Calculated properties

With r2SCAN+D3(BJ), we obtain for C₄H₁₀N₂S₄ (P2₁/c) (P = 6 GPa) a lowest optical phonon at the zone centre (negative if imaginary) of 55.51 cm⁻¹. With DFT-r2SCAN, we obtain for Ruddlesden-Popper SrLa₂Al₂O₇ (I4/mmm) a volume of 12.1 Å³ per atom. With r2SCAN with spin–orbit coupling, we obtain for holes in AuAsSe (Pca2₁) (remark: The undoped crystal's own electrons and holes change the coefficient by 10 μV/K or more up to 10¹⁹ per cm³ at 600 K and up to 10¹⁹ at 900 K, and the second set's often at heavier doping and lower temperature too. Those values, of which some even have their sign reversed, hang on the gap, and on giving electrons and holes the same relaxation time. r2SCAN usually makes a gap too narrow. HSE06 gives these bands a gap of 0.71 eV) a Seebeck coefficient at 300 K (doping 1e+18 per cm³) of 547 μV/K, a Seebeck coefficient at 300 K (doping 1e+19 per cm³) of 351 μV/K, a Seebeck coefficient at 300 K (doping 1e+20 per cm³) of 169 μV/K and a Seebeck coefficient at 300 K (doping 1e+21 per cm³) of 40 μV/K. With DFT-HSE06, we obtain for NaAuH₂ (R3̄m) a calculated band gap of 2.84 eV. With DFT-r2SCAN, we obtain for YZr₂P₃ (Immm) a formation energy of -1.62 eV per atom. Calculations on C₁₇H₁₄N₂O₂ (P1̄) with r2SCAN+rVV10 shifted to the HSE06 gap yield an onset of direct absorption at 1 per μm of 3.50 eV, a calculated onset above band gap of 0.03 eV, an onset of direct absorption at 10 per μm of 3.61 eV, a direct absorption at 589 nm of 0.00 per μm and an efficiency of an ideal solar cell 0.5 μm thick by direct absorption of 1.2 %. Calculations on (H₃O)ClO₄ (P2₁/c) with r2SCAN with spin–orbit coupling yield a r2SCAN gap with the coupling of 6.62 eV. Calculations on Bi₂Sn₃Te₆ (R3m) with r2SCAN+rVV10 yield an interband ε2 (3 eV) of 15 and an interband ε2 (5 eV) of 4.4. With DFT-PBEsol, we obtain for CdZn₃Se₂Te₂ (R3m) (ε_[112̄0] = +0.75%, uniaxial) a lowest optical phonon at the zone centre (negative if imaginary) of 27.23 cm⁻¹. With DFT-r2SCAN, we obtain for the (110) facet of NiCu₃ (Pm3̄m) (NiCu-terminated, with 2 Cu beneath) a work function of 4.25 eV. With DFT-r2SCAN, we obtain for the (010) facet of Ca₂CuGe₂ (C2/m) (Ca₂CuGe₂-terminated, with Ca₂CuGe₂ beneath) a surface energy of 1.15 J/m². Calculations on Ca₅Pb₉MnSi₉O₃₃ (P6̄) with r2SCAN+U yield a rms displacement along one axis at 0 K (Ca) of 0.050 Å, a rms displacement along one axis at 0 K (Pb) of 0.037 Å, a rms displacement along one axis at 0 K (Mn) of 0.045 Å, a rms displacement along one axis at 0 K (Si) of 0.043 Å and a rms displacement along one axis at 0 K (O) of 0.064 Å. With HSE06 with spin–orbit coupling, we obtain for electrons in In2BP3O12 (P63/m) a Seebeck coefficient at 300 K (doping 1e+18 per cm³) of -419 μV/K, a Seebeck coefficient at 300 K (doping 1e+19 per cm³) of -227 μV/K and a Seebeck coefficient at 300 K (doping 1e+20 per cm³) of -76 μV/K. Calculations on a random alloy of Y₀.₇₃₈La₀.₂₆₂OF (P4/nmm) with DFT-HSE06 yield a calculated band gap with spin-orbit coupling of 6.28 eV. Calculations on Sr2Ag3ZnSn4 (P-4m2) with DFT-r2SCAN yield a wavelength (dip in reflectance) of 610 nm and a reflectance (dip in reflectance) of 42 %. With HSE06+D3(BJ), we obtain for TaSe2 (R-3m) a lowest optical phonon at the zone centre (negative if imaginary) of 159.5 cm⁻¹. With r2SCAN+rVV10, we obtain for RaAc11Sb4Te8 (P-3m1) a volume of 38.4 Å³ per atom. Calculations on Na₄CdH₆ (Cc) with DFT-HSE06 yield a calculated band gap of 5.13 eV. With DFT-r2SCAN, we obtain for Ag₃HfF₈ (Pm3̄m) a permittivity at 633 nm (ε1) of 2.8 and a permittivity at 633 nm (ε2) of 0.01. With DFT (LDA), we obtain for VS (Cm) a density of states within about 0.2 eV of the Fermi level of 0.596 states/eV per atom and a mean Fermi velocity of 1.470 10⁵ m/s. With DFT-r2SCAN, we obtain for Ho₂Ni₂In (Cmmm) a bulk modulus of 87 GPa. Calculations on P6₃mc InN(101̄0) on a P6₃mc AlN(101̄0) substrate with r2SCAN+rVV10 with HSE06 band edges (remark: this method missed its lab check) yield a valence offset (film less substrate) of 1.24 eV and a conduction offset (film less substrate) of -3.72 eV. Experiment gives the interface of AlN with InN a conduction band offset of 4 eV (AlN's edge is the higher, derived from XPS valence band offset, type-I). Experiment gives the interface of InN with AlN a valence band offset of 1.32 eV (in size, XPS). With DFT-PBEsol, we obtain for Ga₂AlAs₃ (C222) a formation energy of -0.35 eV per atom. Calculations on PdAlCr₄S₈ (I4̄m2) with DFT-r2SCAN yield an electron mass (in the ab plane) of 9.2 m_e and an electron mass (along c) of 5.4 m_e. With r2SCAN+rVV10, we obtain for Fe₂CO₂F₆ (Ima2) a magnetic moment of 0.00 μB per atom. Calculations on Hg₂SnSiAs₄ (I4̄) with r2SCAN+rVV10 yield a nearest neighbours (Si–As) of 2.37 Å, a nearest neighbours (Sn–As) of 2.62 Å and a nearest neighbours (Hg–As) of 2.63 Å. With DFT-r2SCAN, we obtain for Pt₁₀LiPdAg₄ (Cmmm) (remark: doubtful) a density of states within about 0.4 eV of the Fermi level of 0.793 states/eV per atom. With DFT-PBEsol, we obtain for CoPd₄In₃ (P2/m) (+1.6% (001) biaxial strain) a longest distance from Co to its first shell of neighbours of 2.878 Å and a strain normal to the (001) plane of -2.229 %. Calculations on the (110) surface of Hf5MnFe4 (P4/mmm) (6.6 Å film) with PBEsol+DMFT yield a largest lasting moment of a d shell in the paramagnet of 2.890 μB and a largest instantaneous moment of a d shell of 3.193 μB. With DFT-r2SCAN, we obtain for NiPdPt (Cmcm) a states at the Fermi level of 0.79 per eV per atom. With r2SCAN shifted to the HSE06 gap, we obtain for Sr4Tc3O10 (I4/mmm) an onset of direct absorption at 1 per μm of 3.24 eV, a calculated onset above band gap of 0.41 eV, an onset of direct absorption at 10 per μm of 3.33 eV, a direct absorption at 589 nm of 0.00 per μm and an efficiency of an ideal solar cell 0.5 μm thick by direct absorption of 2.4 %. With DFT-r2SCAN, we obtain for ScNiRuIn (Pmmm) a volume of 15.7 Å³ per atom.